DFT results

We ran r2SCAN on Ba1 Ge1 O9 Si3 (P-6c2) and found that its conventional cell volume (Z = 2) is 360.9 Å³ and its volume per atom is 12.89 Å³.